Calculated properties

zinc-blende ZrC (F-43m) by DFT-PBE → volume of the conventional unit cell (Z = 4) 132.3 Å³
Cu2MgCl4 (I-42m, #121) by DFT-r2SCAN → volume of the unit cell (14 atoms) 309.3 Å³
ordered InSb0.75P0.25 (Cm, #8) by DFT-r2SCAN → cell volume (16 atoms) 523.3 Å³
HfZrCu (P4/mmm) by DFT (LDA) → volume of the conventional unit cell 107.1 Å³, number of atoms in the cell 6
Al3Fe (Pm-3m, #221) by DFT-PBE (remark: doubtful) → unit cell volume 54.97 Å³, number of formula units Z 1
Rb2HAsO4·2H2O (P21/c) by DFT-r2SCAN → unit cell volume (Z = 4) 733.0 Å³, volume per atom 13.09 Å³
MnInAl2 (I4/mcm, #140) by DFT-r2SCAN → unit cell volume (32 atoms) 569.9 Å³
CuCd5 (P4/mmm, #123) by DFT-PBEsol → unit cell volume (Z = 1) 113.1 Å³
In5AlAs4Sb2 (Pmm2) by DFT-PBEsol → conventional cell volume (Z = 1) 349.7 Å³
Mg2GeZn2O5 (R3m, #160) by BEEF-vdW → unit-cell volume (hexagonal axes, Z = 3) 398.6 Å³, volume per atom 13.29 Å³
Pb5Ge2Si5 (P3m1) by DFT (LDA) → cell volume (Z = 1) 312.8 Å³
CaIrPd (Imma, #74) by DFT-PBEsol → conventional cell volume 214.1 Å³, number of atoms in the cell 12, volume per atom 17.84 Å³
NiIn2SnO6 (R3, #146) by SevenNet-l3i5 (machine-learned potential) → unit-cell volume (hexagonal axes, 30 atoms) 370.7 Å³
K2SeO (P6_3mc, #186) by PET-OMat-S (machine-learned potential) → unit cell volume (Z = 2) 215.6 Å³
TaMo3 (P4/mmm, #123) by DFT-r2SCAN → unit cell volume 64.61 Å³, number of formula units Z 1, volume per atom 16.15 Å³
Ba4ZrSe6 (R-3c) by DFT-r2SCAN → volume of the unit cell (hexagonal axes) 2125 Å³, number of atoms in the cell 66
PdGa2Te4 (I4/m, #87) by r2SCANh → conventional cell volume 419.6 Å³, number of formula units Z 2
CoNiSi (P6_3/mmc, #194) by DFT-r2SCAN → cell volume V 64.08 Å³, number of formula units Z 2
InGa2BAs4 (Cm) by DFT-r2SCAN → volume of the unit cell (16 atoms) 346.3 Å³, volume per atom 21.64 Å³
HfNiP (Pnma, #62) by DFT-r2SCAN → cell volume (12 atoms) 164.4 Å³
CdZnAl4O8 (R3m, #160) by Hartree-Fock → volume of the unit cell (hexagonal axes) 420.5 Å³, number of formula units Z 3
B6C2F12 (R-3) by rev-vdW-DF2 → cell volume (hexagonal axes) 758.4 Å³, number of atoms in the cell 60
ScGa2N3 (Imm2) by DFT-r2SCAN → unit cell volume (Z = 6) 418.3 Å³, volume per atom 11.62 Å³
B2 RuAl by SevenNet-l3i5 (machine-learned potential) → cell volume 27.14 Å³, number of formula units Z 1, volume per atom 13.57 Å³
ZnCdHg6Te8 (Pm, #6) by Stillinger-Weber (force field) → unit-cell volume 528.4 Å³, number of formula units Z 1
CoAu2F8 (C2/m, #12) by r2SCAN+U+rVV10 → conventional cell volume (Z = 2) 282.5 Å³, volume per atom 12.84 Å³
Sn4S5 (I4/m, #87) by DFT-PBEsol → unit cell volume 429.2 Å³, number of formula units Z 2, volume per atom 23.84 Å³
HfTaPt4 (Pmmm, #47) by DFT-HSE06 → conventional cell volume 99.37 Å³, number of formula units Z 1, volume per atom 16.56 Å³
Cu2TiSnO6 (R3) by MACE-MPA-0 (machine-learned potential) → unit cell volume (hexagonal axes, 30 atoms) 334.8 Å³
OsTl2 (I4/mmm, #139) by PET-OMAD-S (machine-learned potential) → unit cell volume 126.1 Å³, number of formula units Z 2
TiSiS (I4/mmm, #139) by DFT-PBEsol → volume of the unit cell (12 atoms) 174.6 Å³
HfSn3S3Se5 (P3m1, #156) by SevenNet-0+D3(BJ) (machine-learned potential) → volume of the conventional unit cell (Z = 1) 285.7 Å³, volume per atom 23.81 Å³